* Ag3AsS4 (space group Pmn21): rev-vdW-DF2 cell volume (Z = 2) 360.9 Å³
* WHfS<sub>4</sub> (space group P2<sub>1</sub>): DFT (PBEsol) cell volume (12 atoms) 207.9 Å³
* NbTaAsP (space group Cm): r2SCAN meta-GGA cell volume 266.4 Å³, number of formula units Z 4, volume per atom 16.65 Å³
* SnCa<sub>2</sub>TeO<sub>6</sub> (space group C2/m): SevenNet-l3i5 (machine-learned potential) cell volume 274.6 Å³, number of formula units Z 2, volume per atom 13.73 Å³
* AuCs<sub>2</sub>H<sub>5</sub> (space group I4mm): r2SCAN meta-GGA cell volume (16 atoms) 370.1 Å³
* Li<sub>6</sub>PO<sub>5</sub>Cl (space group F-43m): SevenNet-0+D3(BJ) (machine-learned potential) cell volume 551.9 Å³, number of formula units Z 4, volume per atom 10.61 Å³
* AgMoO<sub>6</sub>As (space group Pnma): r2SCAN meta-GGA cell volume 473.4 Å³, number of atoms in the cell 36
* Cd<sub>4</sub>SSe<sub>3</sub> (space group P4/mmm): PET-OMAD-S (machine-learned potential) cell volume 173.6 Å³, number of formula units Z 1, volume per atom 21.70 Å³